Simulation summary

Crystal, Symmetry, System, Theory, Vacuum work function [eV]
Ti3Mn2RuSi3 (131), Amm2, "MnSi-terminated, with Ti beneath", DFT-r2SCAN, 4.40
Rh2In5, C2/m, (11-3) surface, r2SCAN+rVV10, 4.25
Hf2NbSb (100), P4/mmm, "terminated by a half-occupied layer of NbSb, with 2 Hf beneath", DFT-r2SCAN, 4.04
MnOs (001), Pmma, -, DFT-r2SCAN, 4.40